Calculated properties

With r²SCAN, we obtain for CaMg6Y5 (Immm) a distance to the convex hull of 9 meV per atom, an energy of cohesion of 2.85 eV per atom, an electronic density of states at the Fermi level N(EF) of 0.81 per eV per atom, a γ_band of 23.0 mJ/(mol K²) and a mass density of 3.08 g cm⁻³.
Calculations on MnZn3 (P63/mmc) with r²SCAN yield a distance to the convex hull of 0.0 meV per atom, an energy of cohesion of 2.01 eV per atom, an electronic density of states at the Fermi level N(EF) of 0.39 per eV per atom, a γ_band of 3.64 mJ/(mol K²) and a mass density of 7.48 g cm⁻³.